DFT results

rhombohedral ScHf<sub>4</sub>N<sub>5</sub> (R-3m, #166) by DFT-r2SCAN → elastic modulus c<sub>11</sub> 478 GPa, elastic modulus c<sub>12</sub> 154 GPa, elastic modulus c<sub>13</sub> 169 GPa, elastic modulus c<sub>33</sub> 460 GPa, elastic modulus c<sub>44</sub> 195 GPa, elastic modulus c<sub>14</sub> 38.0 GPa
orthorhombic Y<sub>3</sub>IrGe<sub>2</sub> (Pnma, #62) by DFT-r2SCAN → volumetric mass density 7.21 g/cm³, energy above the convex hull of competing phases 16 meV/atom, cohesive energy 5.52 eV/atom, total density of states (TDOS) at E<sub>F</sub> 0.41 per eV per atom